Formula, Symmetry, System, Functional, Mean distance from the doped site to its 9 nearest neighbours [Å]
WSnS2Te2, Cm, "As substituting for Te (9-fold site), 1 in 12", r2SCAN+rVV10, 3.124